[r²SCAN] B1 Hf4 N2 (space group Cmcm, #63): Fermi-level DOS including spin-orbit effects = 0.28 per eV per atom, cohesive energy with SOC = 7.03 eV atom⁻¹
[HSE06] In3Bi2 (space group P-3m1), on the lattice of In3Sb2: DOS within ~0.2 eV of E_F = 0.328 states/eV per atom
[HISS] Sb5 Sc8 Sn1 (space group I-4, #82) (remark: doubtful: the cell may not be fully relaxed): DOS within ~0.4 eV of E_F = 0.796 states/eV per atom
[r2SCAN+rVV10] CuCl(110) [F-43m] on top of ZnS(110) [F-43m] (remark: not checked against measurements): valence-band edge of the film above that of the substrate = 1.51 eV, conduction-band edge of the film above that of the substrate = -0.30 eV
[r²SCAN] Ge3 Nb4 Ta1 (space group I4/mcm, #140): volume per atom = 16.7 Å³/atom
[r2SCAN with spin–orbit coupling] Al2 Ba1 Si2 (space group I4/mmm, #139) (remark: The undoped crystal's own electrons and holes change the coefficient by 10 μV/K or more up to 10²¹ per cm³ at 300 K, up to 10²¹ at 600 K and up to 10²¹ at 900 K, and the second set's often at heavier doping and lower temperature too. Those values hang on the overlap, and on giving electrons and holes the same relaxation time. r2SCAN can close a real gap. HSE06 gives these bands no gap): Seebeck coefficient S of the undoped material at 300 K = 2 uV/K, Seebeck coefficient S of the undoped material at 600 K = 2 uV/K, Seebeck coefficient S of the undoped material at 900 K = 3 uV/K
[HSE06] As4 B3 In1 (space group Cm, #8): calculated bandgap energy = 0.33 eV
[PBEsol] Si5C2Ge3 (space group R3m), at 6 GPa: softest optical mode frequency at q = 0 (negative if unstable) = 51.43 cm^-1
[r²SCAN] Np1 O6 Rb1 Sr2 (space group P2_1/c, #14): O 2p electron count per atom (filled states) = 4.8, mean energy of the filled oxygen 2p states measured from the valence band edge = -1.72 eV
[Stillinger-Weber (force field)] ordered CdS0.25Se0.25Te0.5 (space group R3m, #160), -0.5% biaxial strain parallel to (0001): softest optical mode frequency at q = 0 (negative if unstable) = 41.72 cm^-1
[r2SCAN with HSE06 band edges] Bi1 O19 Ta7 (space group P-6c2, #188), point defect V_{O}, 4h site at (1/3, 2/3, 0.17), under growth conditions most favorable to the defect (remark: further charges may be stable): midgap formation energy = 0.07 eV
[MS2] ordered Cs0.5Na0.5CdAs (space group P-3m1, #164) (remark: doubtful: it includes the strain energy of another functional's geometry): E_form = -0.36 eV atom⁻¹
[r²SCAN] Cu2 Ga1 Pd5 (space group Pbam, #55): imaginary part of the interband dielectric function at 3 eV = 11, imaginary part of the interband dielectric function at 5 eV = 5.5
[r2SCAN+rVV10] Br2 Cl1 Ga2 (space group P-1, #2): volume per atom = 27.8 Å³/atom
[r²SCAN] Ag1 Al1 Mo8 Nb4 Ti2 (space group C2/m, #12), uniaxial strain ∥ [100]: +1.6%: d_max from Al to its first coordination shell = 2.792 angstrom, average Poisson strain = -0.489 %
[r2SCAN+rVV10] Sn2Sb2Te5 (space group P-3m1): density = 6.373 g/cm³, average nearest-neighbor distance = 3.075 angstrom, unit-cell parameter a = 4.365 angstrom, unit cell dimension c = 17.67 angstrom, average nearest-neighbor distance at the 6-coordinate Sb site = 3.102 angstrom
[r²SCAN] Ti3NiPt2GaAl2 (space group Amm2): net spin moment = 0.05 Bohr magnetons per atom
[r²SCAN] K2MoO3S (space group C2/m), (100) surface, ending in K over O: direction-averaged surface stress (tensile positive) = 0.1 N/m
[r2SCAN shifted to the HSE06 gap] potassium dihydrogen phosphate (space group Fdd2, #43): E_onset (direct absorption, α = 1/μm) = 7.94 eV, calculated blueshift of the absorption onset from the bandgap = 0.53 eV, E_onset (direct absorption, α = 10/μm) = 9.11 eV, α_dir(589 nm) = 0.00 per μm, ideal solar cell efficiency for a 0.5 μm thick absorber with direct absorption only = 0.0 %
[HSE06] Au1 F1 O2 Sr2 (space group R-3m, #166): calculated E_g^dir = 3.91 eV, calculated E_gap with SO coupling = 3.72 eV, calculated direct band gap with SOC = 3.74 eV
[r2SCAN+rVV10 with HSE06 band edges] P63/mmc LiO(0001) on P63/mmc WS2(0001): valence-band edge of the film above that of the substrate = 0.18 eV, conduction-band edge of the film above that of the substrate = 3.04 eV
[r²SCAN] H as an interstitial at the interface of Pt(311) on GaN(10-10), 2.02×10¹⁴ per cm² (remark: a lone dopant may differ; an idealized interface; this method failed its lab check on Si and Ge): ΔSBH for electrons (doped − undoped) = -0.12 eV
[PBEsol] Cu1 Ga1 Sr1 Zn1 (space group R3m, #160): volume per atom = 21.3 Å³/atom
[r²SCAN] Cu3 Ni3 Se8 (space group R-3m, #166): E_form = -0.27 eV atom⁻¹
[r2SCAN+rVV10] Rb2NaInSb2 (space group Ibam): a-axis hole effective mass = 0.44 m₀, hole effective mass along the c axis = 1.1 m₀, hole eff. mass (b direction) = 18 m₀
[HSE06 with spin–orbit coupling] Ti2InC MAX phase: Seebeck coefficient S of the undoped material at 600 K = 12 uV/K, Seebeck coefficient S of the undoped material at 900 K = 16 uV/K
[r²SCAN] iridium(III) sulfide (space group Pbcn, #60), (100) surface, S-terminated, with Ir beneath, from the bulk band edges: surface EA = 4.22 eV
[Boltzmann equation in r2SCAN] Au1 Li2 Ta1 Te4 (space group P-42m, #111), temperature: 300: r2SCAN BTE lattice thermal conductivity at 300 K, averaged over x, y and z = 2.13 W m⁻¹ K⁻¹, lattice contribution to the thermal conductivity along the least conducting axis at 300 K, calculated by solving the BTE with the r²SCAN functional = 1.39 W m⁻¹ K⁻¹, highest-to-lowest directional ratio of lattice thermal conductivity κ_l at 300 K obtained by solving the BTE with r2SCAN force constants = 2.62, average frequency-normalised phonon broadening at 300 K at the r2SCAN level = 2.9 %, wave-like tunneling fraction of the lattice thermal conductivity at 300 K from the Boltzmann transport equation with r2SCAN = 1.96 %
[r2SCAN+rVV10] Te8 Tl4 U1 Y3 (space group R-3m, #166): mean Bader effective charge Q_B of Tl = 0.50 e, mean Bader effective charge Q_B of Y = 1.85 e, mean Bader effective charge Q_B of U = 1.68 e, mean Bader effective charge Q_B of Te = -1.15 e
[r2SCAN with HSE06 band edges] ordered In1.5Ga0.5O3 (space group R-3, #148), point defect O_{i}: emission FWHM at 300 K for electron capture in charge state +1 = 0.69 eV
[r2SCAN+rVV10] Ba4 Cu1 Pd2 Zn1 (space group P-6m2, #187): C11 = 44.0 GPa, C12 = 22.6 GPa, C13 = 7.2 GPa, C33 = 24.6 GPa, C44 = 3.5 GPa
[r2SCAN+rVV10 with HSE06 band edges] HgBeTe2 (space group I-42d), N on Te's site, in the growth that favours it most: midgap formation energy = 2.84 eV